Calculated properties

- Co2WAl2 [I4/mmm]: PBEsol+DMFT largest persistent d-electron local moment in the paramagnet 0.625 μ_B, largest instantaneous d-shell magnetic moment 1.481 μ_B, quasiparticle mass renormalization 1.842
- cubic perovskite BaNbO3 [Pm-3m], -2% biaxial strain in the (110) plane: PBEsol+DMFT largest persistent d-electron local moment in the paramagnet 0.192 μ_B, largest instantaneous d-shell magnetic moment 1.484 μ_B, quasiparticle mass renormalization 1.231
- La2PdGa [P4/mmm], (110) surface, 5.1 Å film: PBEsol+DMFT largest persistent d-electron local moment in the paramagnet 0.018 μ_B, largest instantaneous d-shell magnetic moment 0.770 μ_B, quasiparticle mass renormalization 1.004
- Cu2CrS4 [P-42m]: PBEsol+DMFT largest persistent d-electron local moment in the paramagnet 0.060 μ_B, largest instantaneous d-shell magnetic moment 1.851 μ_B
- NiVO4 [P2/c], at 1.5 GPa: PBEsol+DMFT largest persistent d-electron local moment in the paramagnet 0.814 μ_B, largest instantaneous d-shell magnetic moment 1.400 μ_B, quasiparticle mass renormalization 2.733
- HfZr2Co3 [P-3m1]: PBEsol+DMFT largest persistent d-electron local moment in the paramagnet 0.576 μ_B, largest instantaneous d-shell magnetic moment 1.521 μ_B
- BaRh3Ni2 [P6/mmm]: PBEsol+DMFT largest persistent d-electron local moment in the paramagnet 0.219 μ_B, largest instantaneous d-shell magnetic moment 1.200 μ_B, quasiparticle mass renormalization 1.543
- TiRuSi [P-62m]: PBEsol+DMFT largest persistent d-electron local moment in the paramagnet 0.093 μ_B, largest instantaneous d-shell magnetic moment 1.578 μ_B, quasiparticle mass renormalization 1.153
- WMoCrC3 [P-6]: PBEsol+DMFT largest persistent d-electron local moment in the paramagnet 0.090 μ_B, largest instantaneous d-shell magnetic moment 1.848 μ_B
- Re2MoSe4Te2 [P3m1]: PBEsol+DMFT largest persistent d-electron local moment in the paramagnet 0.061 μ_B, largest instantaneous d-shell magnetic moment 1.775 μ_B, quasiparticle mass renormalization 1.002
- Mn2Co4AlGe [P4/nmm], 2 + 2 superlattice: PBEsol+DMFT largest persistent d-electron local moment in the paramagnet 3.333 μ_B, largest instantaneous d-shell magnetic moment 3.528 μ_B
- Cu2MnSnS4 [Fmm2]: PBEsol+DMFT largest persistent d-electron local moment in the paramagnet 4.688 μ_B, largest instantaneous d-shell magnetic moment 4.723 μ_B